GaInBP3 in P63mc | r²SCAN | unit cell volume: 228.2 Å³ | number of atoms in the cell: 12 | volume per atom: 19.02 Å³
GeOsS in P21/c | r²SCAN | volume of the unit cell: 193.3 Å³ | number of atoms in the cell: 12
VMo2WC4 in Pmm2 | SevenNet-l3i5 (machine-learned potential) | unit cell volume (Z = 1): 81.72 Å³
cubic RuO4 | r2SCAN+D3(BJ) | unit cell volume: 581.0 Å³ | number of atoms in the cell: 40
K3NpCl6 in P21/c | r2SCAN+rVV10 | unit cell volume: 621.0 Å³ | number of formula units Z: 2 | volume per atom: 31.05 Å³
ordered ScSbSe1.5Te1.5 in Imm2 | PBEsol | cell volume (20 atoms): 527.6 Å³
LaY in I41/amd | PBEsol | cell volume: 262.2 Å³ | number of atoms in the cell: 8
SnCs2I6 in Fm-3m | r²SCAN | cell volume (36 atoms): 1660 Å³ | volume per atom: 46.11 Å³